{"compound": "Hf₃AsN₃", "space_group": "#162", "method": "r²SCAN", "conventional cell volume (Z = 2) [Å³]": 222.5, "volume per atom [Å³]": 15.89}
{"compound": "TiNbC₂", "space_group": "#166", "method": "r²SCAN", "cell volume (hexagonal axes, Z = 6) [Å³]": 257.6, "volume per atom [Å³]": 10.73}
{"compound": "TaAlB4", "space_group": "Pmmm", "method": "GGA-PBEsol", "conventional cell volume (6 atoms) [Å³]": 52.29}
{"compound": "MoCuCo2", "space_group": "P4/mmm", "method": "SevenNet-0 (machine-learned potential)", "remark": "doubtful: it relaxed to a cell whose proportions differ from the given one's by over 8%", "volume of the conventional unit cell (4 atoms) [Å³]": 48.66, "volume per atom [Å³]": 12.16}
{"compound": "SmZn₃", "space_group": "#63", "method": "GGA-PBE", "conventional cell volume [Å³]": 314.6, "number of formula units Z": 4}
{"compound": "Na₃GaP₂", "space_group": "#72", "method": "r²SCAN", "unit cell volume [Å³]": 541.4, "number of atoms in the cell": 24}
{"compound": "Ca₂TiGeO₆", "space_group": "#225", "method": "r²SCAN", "unit cell volume [Å³]": 435.7, "number of atoms in the cell": 40}
{"compound": "Na₂AuAs", "space_group": "#63", "method": "GGA-PBE", "unit cell volume (16 atoms) [Å³]": 372.0}